DFT results

We ran r2SCAN+rVV10 on P-6m2 InSe(0001) on P63/mmc WS2(0001) and found that its work of separation (WoS) is 0.241 J m-2, its smallest cross-interface atomic separation is 3.35 angstrom and its interface dipole Δ is 0.0865 eV.

When BaGdI4 (space group C2/c) is calculated with r2SCAN+rVV10, the mean atomic volume is 39.0 A^3/atom.

We ran r2SCAN+U on SrV6O11 (space group Cmcm) (remark: has imaginary modes; may be too low, without LO-TO splitting) and found that its high-frequency edge of the phonon DOS is 766 cm-1.

When Mn$_{2}$Cl$_{3}$F (space group C2/m) is calculated with r2SCAN+U+rVV10, the mean atomic volume is 22.5 A^3/atom.

When AgAcCl$_{4}$ (space group C2/m) is calculated with r2SCAN with spin–orbit coupling, the r2SCAN+SOC band gap is 3.13 eV.

When W$_{3}$Sr (space group P$\bar{3}$m1) is calculated with r2SCAN, the density is 9.88 g/cm^3, the energy relative to the most stable decomposition products is 51 meV per atom and the total density of states (TDOS) at E$_{F}$ is 0.43 per eV per atom.

When HgKF$_{3}$ (space group Pm$\bar{3}$m) is calculated with HSE06, the calculated E$_{g}$^dir is 5.27 eV, the calculated electronic band gap E$_{g}$ with SOC included is 2.16 eV and the calculated minimum direct band gap with spin-orbit coupling is 5.24 eV.

We ran r2SCAN on YbCl$_{2}$ (space group Pbca) and found that its density is 5.44 g/cm^3, its energy relative to the most stable decomposition products is -20 meV per atom and its E$_{coh}$ is 4.16 eV/atom. Experiment gives YbCl2 (Pbca) a density of 5.27 g/cm³.

We ran r2SCAN on CoNi3Al4 (space group Im-3m) and found that its shear modulus μ is 97 GPa and its Young's modulus is 246 GPa.

We ran r2SCAN on Cu$_{11}$Y$_{6}$O$_{24}$ (space group P$\bar{1}$) and found that its C$_{24}$ is 12.0 GPa, its C$_{25}$ is -1.5 GPa, its C$_{26}$ is -3.8 GPa, its C$_{34}$ is -18.2 GPa, its C$_{35}$ is 35.0 GPa and its C$_{36}$ is 5.6 GPa.

When LaNi2Pt3 (space group P6/mmm) is calculated with r2SCAN, the hydrostatic bulk modulus is 173 GPa.

We ran r2SCAN on Ge$_{5}$Si$_{3}$ (space group Pm) (biaxial ε$_{∥}$ = +3.6%, (001) plane) and found that its wavenumber of the lowest-lying optical phonon at the Brillouin zone centre (negative if imaginary) is 72.35 cm-1.